{"compound": "InAl2B2N5", "space_group": "Imm2", "system": "uniaxial strain ε = -1.5% along [001]", "method": "r2SCAN", "lowest ω_opt(Γ) (< 0 if imaginary) [cm-1]": 135.7}
{"compound": "Ba12Zn6In", "space_group": "Im-3", "method": "r2SCAN", "remark": "metallic, and in good metals electrons carry most of the heat", "ratio of bulk to shear moduli (K/G)": 1.84, "v_l [km/s]": 2.35, "shear wave velocity [km/s]": 1.32, "Debye sound velocity v_D [km/s]": 1.47, "characteristic Debye temperature Θ [K]": 125, "theoretical minimum κ_L [W m-1 K-1]": 0.23}
{"compound": "Cs3Bi2I6Cl3", "space_group": "P-3m1", "system": "r2SCAN+rVV10 optimized structure", "method": "G0W0@HSE06", "calculated bandgap energy [eV]": 3.6, "expt.": "optical gap 2.07 eV"}
{"compound": "MgPdPt", "space_group": "P63/mmc", "method": "r2SCAN", "density of states at the Fermi energy [per eV per atom]": 0.56}
{"compound": "MnTi2S6", "space_group": "C2/m", "method": "r2SCAN", "remark": "the magnetic order is undecided", "largest local moment [μB]": 2.95, "μ_0M [T]": 0.00, "energy advantage of parallel spin alignment over the best alternative arrangement [meV per magnetic atom]": -1}
{"compound": "CdCN2", "space_group": "R-3m", "system": "Pt substituting for Cd, 1 in 16", "method": "PBEsol", "calculated energy gap between occupied and unoccupied states [eV]": 0.532}
{"compound": "Ba5Ga5Sn", "space_group": "P-6m2", "system": "(10-11)-oriented surface, terminated by BaGa over 2 Ba", "method": "r2SCAN", "work function [eV]": 2.2}
{"compound": "RbNaS", "space_group": "P4/nmm", "method": "r2SCAN+rVV10", "bulk elastic modulus [GPa]": 26}